Calculated properties

Crystal	Space group	Theory	Magnetisation [T]	Spin polarisation at Fermi level [%]
Sc2Ni3IrSn4	P-4m2	r2SCAN	0.035	10